Computed values

Task: estimate the r²SCAN+U result for HoCu3Mn4O12 (Im-3).
Answer: μ_Cu (excl. 4f moments) -0.67 Bohr magnetons, μ_Mn (excl. 4f moments) 2.87 Bohr magnetons and μ_O (excl. 4f moments) -0.09 Bohr magnetons